First-principles data

r2SCAN run on CaIn2O4 (calcium indate) in Fd-3m finished: energy above hull = 16 meV/atom, cohesive energy = 4.85 eV/atom, density = 5.55 g/cm³
r2SCAN+rVV10 run on C11H15N3O5 in P2_1 finished: energy above hull = 264 meV/atom, cohesive energy = 4.67 eV/atom, density = 1.45 g/cm³